Zr2Ni2Sn (space group P4/mbm), no spin / r2SCAN / modulus of elasticity in shear: 67 GPa / tensile modulus: 174 GPa
EuAuSi (space group I41md) / r2SCAN / modulus of elasticity in shear: 36 GPa / tensile modulus: 94 GPa
MgV<sub>2</sub>N<sub>4</sub> (space group P-3m1) / r²SCAN+rVV10 / modulus of elasticity in shear: 70.3 GPa / tensile modulus: 182 GPa
CdSi<sub>4</sub>P<sub>4</sub>Cl<sub>2</sub> (space group P-3m1) / r²SCAN+rVV10 / modulus of elasticity in shear: 23.7 GPa / tensile modulus: 58.4 GPa
Fr<sub>2</sub>CdNiF<sub>6</sub> (space group R-3m) / r²SCAN+U / modulus of elasticity in shear: 26 GPa / tensile modulus: 67 GPa
Ba2P7I (space group P21/m) / r2SCAN / modulus of elasticity in shear: 16 GPa / tensile modulus: 42 GPa
Co<sub>2</sub>O(PO<sub>4</sub>) (space group Imma) / r²SCAN+U / modulus of elasticity in shear: 71 GPa / tensile modulus: 186 GPa
ReP (space group P2<sub>1</sub>3) / PBE / modulus of elasticity in shear: 60 GPa / tensile modulus: 162 GPa
FeSi-type OsSi (space group P213) / r²SCAN+rVV10 / modulus of elasticity in shear: 90 GPa / tensile modulus: 239 GPa
ZnIn<sub>2</sub>Ga<sub>2</sub>O<sub>7</sub> (space group P6<sub>3</sub>mc) / r2SCAN / modulus of elasticity in shear: 71 GPa / tensile modulus: 188 GPa
CsAgCl<sub>2</sub> (space group Pa-3) / r2SCAN / modulus of elasticity in shear: 2 GPa / tensile modulus: 5 GPa